Simulation summary

[r2SCAN meta-GGA] MgSnN2 (magnesium tin nitride) [I-42d]: cell volume = 223.2 Å³, number of formula units Z = 4